Simulation summary

Crystal; Symmetry; Case; Theory; Remark; Result
I1 N3 Rb2; P4/mbm; holes; HSE06+SOC; -; "peak relaxation-time-normalized power factor at 300 K 32 ×10¹⁰ W/(m K² s); peak relaxation-time-normalized power factor at 600 K 51 ×10¹⁰ W/(m K² s); peak relaxation-time-normalized power factor at 900 K 57 ×10¹⁰ W/(m K² s)"
F1 I1 K1; I4/mmm; -; HSE06; -; lowest ω_opt(Γ) (< 0 if imaginary) 49.22 1/cm
Li1 O4 Si1 Y1; P2₁/c; T = 300 K; r2SCAN; -; "frequency ω at which the normalized cumulative κL of 100 nm grains reaches 50% 89 1/cm; frequency ω at which the normalized cumulative κL of 100 nm grains reaches 90% 213 1/cm"
glassy (SiO₂)₀.₇₆(ZrO₂)₀.₂₄; -; -; r²SCAN+rVV10; a learned potential made the glass; "mass density ρm 2.845 g/cc; Young's modulus 65.165 GPa; ⟨CN_cation⟩ 4.342; avg. bond length 1.750 Å; energy of formation from the elements -3.090 eV atom⁻¹"
Ir2 Sn1 Ti2; P4/mbm; -; r2SCAN; -; DOS at EF 0.17 per eV per atom
Ni5SbTe2; I4/mmm; -; r²SCAN+rVV10; -; "avg. Bader charge (Ni) -0.04 e; avg. Bader charge (Sb) 0.31 e; avg. Bader charge (Te) -0.05 e"
Hf2 N1 W1; Immm; -; N12; -; heat of formation -0.59 eV atom⁻¹
melt-quenched amorphous Co₇₃Nb₁₆Fe₆Si₅ (at.%); -; -; r2SCAN; "a learned potential made the glass; some cells are partly ordered"; "harmonic phonon specific heat at 500 K 0.386 kJ/(kg K); harmonic phonon specific heat at 600 K 0.390 kJ/(kg K)"